CuIn<sub>5</sub>Zr (P4/mmm, #123) | PET-MAD-S 1.6 (machine-learned potential) (remark: without LO-TO splitting) | highest zone-center phonon frequency 175 cm⁻¹
KCdSbBr6 (P312) | HSE06 | computed least direct gap 3.65 eV | computed band gap with spin-orbit coupling 3.35 eV | computed least direct gap with spin-orbit coupling 3.35 eV